Computed values

rev-vdW-DF2 predicts that orthorhombic HfSTe (Aem2) has a unit cell volume (12 atoms) of 319.6 Å³ and a volume per atom of 26.63 Å³.

DFT (PBEsol) predicts that shandite-type Tl2Pd3S2 has a unit cell volume (hexagonal axes) of 407.1 Å³ and a number of formula units Z of 3.

DFT (r2SCAN) gives La2Pd3Ge5 (Ibam) a unit cell volume of 782.4 Å³, a number of formula units Z of 4 and a volume per atom of 19.56 Å³.

optB88-vdW predicts that tetragonal PtLaP (I41md) has a unit cell volume (12 atoms) of 257.5 Å³.

GFN1-xTB (tight binding) gives HfSi4C5 (R3m) a unit cell volume (hexagonal axes, Z = 3) of 368.3 Å³ and a volume per atom of 12.28 Å³.

r2SCAN+rVV10 gives triclinic VPtS4 (P1) a unit cell volume of 114.8 Å³, a number of atoms in the cell of 6 and a volume per atom of 19.14 Å³.

DFT (PBEsol) predicts that monoclinic Ti2ZrHfO8 (Cm) has a unit cell volume of 305.9 Å³ and a number of formula units Z of 2.

OFR2 predicts that cubic Ir7Zr (Fm-3m) has a unit cell volume (32 atoms) of 470.3 Å³ and a volume per atom of 14.70 Å³.

DFT (PBEsol) predicts that orthorhombic ZnAsP (I212121) has a unit cell volume of 231.8 Å³, a number of atoms in the cell of 12 and a volume per atom of 19.31 Å³.

DFT (PBEsol) predicts that β-zinc metaphosphate has a unit cell volume of 967.7 Å³, a number of atoms in the cell of 72 and a volume per atom of 13.44 Å³.

rev-vdW-DF2 predicts that orthorhombic Ge2Si (Imma) has a unit cell volume of 272.0 Å³ and a number of atoms in the cell of 12.

r2SCAN+rVV10 predicts that VPSe3 (R-3) has a unit cell volume (hexagonal axes) of 668.7 Å³ and a number of formula units Z of 6.

DFT (PBEsol) predicts that TiZrSi (Cmcm) has a unit cell volume (12 atoms) of 207.8 Å³ and a volume per atom of 17.32 Å³.

DFT (r2SCAN) predicts that tetragonal Ta2VHfGe2 (I4mm) has a unit cell volume (12 atoms) of 207.2 Å³.

DFT (PBE) gives orthorhombic NiPtGeSi (Pmc21) a unit cell volume of 116.7 Å³ and a number of formula units Z of 2.

DFT (r2SCAN) gives Ca3Cu7Al2 (R-3m) a unit cell volume (hexagonal axes, 36 atoms) of 594.0 Å³ and a volume per atom of 16.50 Å³.

DFT (r2SCAN) gives monoclinic Ni9Li2Si3O16 (Cm) a unit cell volume (Z = 2) of 541.8 Å³.

TPSS predicts that L21 InCu2Zr has a unit cell volume of 259.6 Å³, a number of atoms in the cell of 16 and a volume per atom of 16.22 Å³.

MACE-MPA-0 (machine-learned potential) predicts that tetragonal ZnFeNb2 (P4/mmm) has a unit cell volume of 61.99 Å³, a number of atoms in the cell of 4 and a volume per atom of 15.50 Å³.

vdW-DF2 gives monoclinic ZnHgMg2Te3S (Cm) a unit cell volume of 526.4 Å³ and a number of formula units Z of 2.

hybrid DFT (HSE06) gives rhombohedral Y2C (diyttrium carbide) (R-3m) a unit cell volume (hexagonal axes) of 207.6 Å³ and a number of atoms in the cell of 9.

DFT (r2SCAN) gives hexagonal Hf5Ge3Si (P63/mcm) a unit cell volume (18 atoms) of 326.3 Å³ and a volume per atom of 18.13 Å³.

DFT (r2SCAN) gives Ag2ZnGeS4 (Pc) a unit cell volume of 344.6 Å³ and a number of atoms in the cell of 16.

PET-MAD-S 1.6 (machine-learned potential) predicts that hexagonal Hf3N (P6322) has a unit cell volume (8 atoms) of 136.5 Å³.

r2SCAN+rVV10 predicts that Ba4Sb2O (I4mm) has a unit cell volume of 504.3 Å³ and a number of formula units Z of 2.

DFT (r2SCAN) predicts that cubic Cu4PtPd3 (Im-3m) has a unit cell volume (Z = 2) of 212.1 Å³.

PET-OMAD-S (machine-learned potential) gives PbFCl-type PbFI a unit cell volume (Z = 2) of 158.7 Å³.

BLYP predicts that tetragonal Al4Ru5Ta (P4/mmm) has a unit cell volume of 148.2 Å³ and a number of formula units Z of 1.

DFT (LDA) predicts that tetragonal TaNa3Se4 (I-42m) has a unit cell volume (16 atoms) of 482.9 Å³.

hybrid DFT (HSE06) predicts that tetragonal Rh6CrLu (P4/mmm) has a unit cell volume of 114.0 Å³ and a number of atoms in the cell of 8.

r2SCANh predicts that Na3GaGeO5 (P21/c) has a unit cell volume of 536.4 Å³ and a number of formula units Z of 4.

DFT (r2SCAN) gives monoclinic AuNi4 (C2/m) a unit cell volume (10 atoms) of 122.7 Å³.